Simulation summary

r2SCAN+rVV10 gives RbMnSb (space group P4/nmm) a nearest neighbours (Mn–Sb) of 2.80 Å and a nearest neighbours (Rb–Sb) of 3.62 Å.

r2SCAN+rVV10 gives C₆H₂₀FeN₁₄O₈ (space group P-1) a nearest neighbours (O–H) of 0.97 Å, a nearest neighbours (C–H) of 1.08 Å, a nearest neighbours (C–N) of 1.30 Å, a nearest neighbours (N–N) of 1.31 Å and a nearest neighbours (Fe–O) of 2.08 Å.

r2SCAN gives CeSmHo₂N₄ (space group P2/m) a nearest neighbours (Ho–N) of 2.44 Å, a nearest neighbours (Ce–N) of 2.48 Å and a nearest neighbours (Sm–N) of 2.51 Å.

r2SCAN predicts that CaYCu₂ (space group Fm-3m) has a nearest neighbours (Ca–Cu) of 3.01 Å and a nearest neighbours (Y–Cu) of 3.01 Å.

r2SCAN predicts that Ag2CuGaF6 (space group P21/c) has a nearest neighbours (Ga–F) of 1.89 Å, a nearest neighbours (Cu–F) of 2.11 Å and a nearest neighbours (Ag–F) of 2.41 Å.

r2SCAN gives Am₂Ru₂O₇ (space group Fd-3m) a nearest neighbours (Ru–O) of 2.02 Å and a nearest neighbours (Am–O) of 2.23 Å.

r2SCAN+rVV10 gives CsLi₃Sr₄Cl₁₂ (space group Im-3) a nearest neighbours (Li–Cl) of 2.51 Å, a nearest neighbours (Sr–Cl) of 2.86 Å and a nearest neighbours (Cs–Cl) of 3.78 Å.

r2SCAN gives Sr₆MgPd (space group Amm2) a nearest neighbours (Mg–Pd) of 2.66 Å, a nearest neighbours (Sr–Pd) of 3.19 Å, a nearest neighbours (Sr–Mg) of 3.46 Å and a nearest neighbours (Sr–Sr) of 3.97 Å.